Calculated properties

| Formula | Symmetry | Theory | ΔE(VB1–VB2) [eV] |
|---|---|---|---|
| K$_{3}$HTe | Pm-3m, #221 | r2SCAN+rVV10 | 0.00 |
| KSnO2 | P-1 | r²SCAN | 0.28 |
| SrLa2H8 | Immm | r²SCAN | 1.07 |
| KLiIBr | P3m1 | r2SCAN+rVV10 | 0.00 |
| C$_{4}$H$_{6}$N$_{4}$O$_{3}$S$_{2}$ | P-1, #2 | r2SCAN+rVV10 | 0.04 |
| RuC3O3Br2 | C2/m | r2SCAN+rVV10 | 0.06 |
| Li$_{2}$SiAs$_{2}$ | Ibam, #72 | r²SCAN | 0.08 |
| Cs2NaGa3F12 | R-3m | r²SCAN | 0.00 |
| RbZn(HSeO$_{3}$)$_{2}$Br | P2/c, #13 | r²SCAN | 0.09 |
| Fr$_{2}$K$_{2}$OI$_{2}$ | I4/mmm, #139 | r2SCAN+rVV10 | 0.00 |
| RbKSrCl$_{4}$ | I4mm, #107 | r2SCAN+rVV10 | 0.00 |
| Rb$_{2}$Sr$_{2}$(CO$_{3}$)$_{3}$ | I2$_{1}$3, #199 | r²SCAN | 0.00 |